Computed values

PET-OMat-S (machine-learned potential) run on YIr3Si2 (yttrium iridium silicide) (P6/mmm) finished: E_f = -0.92 eV per atom